[DFT-r2SCAN] AgHg₂AlS₄ [I-42m]: largest electro-optic tensor element rij = 13.0 pm/V, maximum n³r = 237 pm/V, highest n³r normalized by the relative permittivity in the field direction = 14.1 pm/V
[r²SCAN and r²SCAN+rVV10] MgCd₃Te₄ [I-42m]: largest electro-optic tensor element rij = 5.32 pm/V, maximum n³r = 91.6 pm/V, highest n³r normalized by the relative permittivity in the field direction = 9.68 pm/V
[DFT-r2SCAN] huntite-type HoAl₃(BO₃)₄: largest electro-optic tensor element rij = 1.38 pm/V, maximum n³r = 7.76 pm/V, highest n³r normalized by the relative permittivity in the field direction = 0.80 pm/V
[r²SCAN and r²SCAN+rVV10] WTe2 [P-6m2]: largest electro-optic tensor element rij = 0.12 pm/V, maximum n³r = 8.68 pm/V, highest n³r normalized by the relative permittivity in the field direction = 0.50 pm/V
[DFT-r2SCAN] catangasite (Ca₃Ga₃TaSi₂O₁₄): largest electro-optic tensor element rij = 1.05 pm/V, maximum n³r = 5.99 pm/V, highest n³r normalized by the relative permittivity in the field direction = 0.29 pm/V
[DFT-r2SCAN] BaS₃O₉ [P2₁]: largest electro-optic tensor element rij = 2.92 pm/V, maximum n³r = 11.1 pm/V, highest n³r normalized by the relative permittivity in the field direction = 1.86 pm/V
[r²SCAN and r²SCAN+rVV10] ZnIn2Te3S [P1]: largest electro-optic tensor element rij = 7.66 pm/V, maximum n³r = 182 pm/V, highest n³r normalized by the relative permittivity in the field direction = 15.8 pm/V
[r²SCAN and r²SCAN+rVV10] Mg₂Cd₃TeS₄ [I-4m2]: largest electro-optic tensor element rij = 2.06 pm/V, maximum n³r = 24.4 pm/V, highest n³r normalized by the relative permittivity in the field direction = 2.97 pm/V
[DFT-r2SCAN] Ag₃SF [R3]: largest electro-optic tensor element rij = 4.64 pm/V, maximum n³r = 76.9 pm/V, highest n³r normalized by the relative permittivity in the field direction = 7.31 pm/V
[r²SCAN and r²SCAN+rVV10] SrLaSbTe [R3m]: largest electro-optic tensor element rij = 2.24 pm/V, maximum n³r = 60.0 pm/V, highest n³r normalized by the relative permittivity in the field direction = 3.82 pm/V
[DFT-r2SCAN] MgAs2 [I4122]: largest electro-optic tensor element rij = 0.43 pm/V, maximum n³r = 12.4 pm/V, highest n³r normalized by the relative permittivity in the field direction = 1.00 pm/V
[r²SCAN and r²SCAN+rVV10] WS2 [P-6m2]: largest electro-optic tensor element rij = 0.17 pm/V, maximum n³r = 7.72 pm/V, highest n³r normalized by the relative permittivity in the field direction = 0.62 pm/V
[DFT-r2SCAN] CaAl₂O₄ [P6₃]: largest electro-optic tensor element rij = 1.00 pm/V, maximum n³r = 4.54 pm/V, highest n³r normalized by the relative permittivity in the field direction = 0.54 pm/V
[DFT-r2SCAN] CdBeS₂ [I-42d]: largest electro-optic tensor element rij = 2.11 pm/V, maximum n³r = 27.3 pm/V, highest n³r normalized by the relative permittivity in the field direction = 3.04 pm/V